Simulation summary

Crystal; Symmetry; Functional; Elastic constant C11 [GPa]; Elastic constant C12 [GPa]; Elastic constant C13 [GPa]; Elastic constant C33 [GPa]; Elastic constant C44 [GPa]; Elastic constant C66 [GPa]
Cu2AgAu3; P4/mmm; r2SCAN; 170; 129; 139; 157; 53.8; 33.7